| Crystal | Space group | Method | Result |
|---|---|---|---|
| orthorhombic Ac3SbO3 | Pnma, orthorhombic | r2SCAN | volume of the conventional unit cell (56 atoms) 1388 Å³ |
| SrAuZn2Sn | Imm2 | LDA | volume of the conventional unit cell 211.0 Å³; number of formula units Z 2 |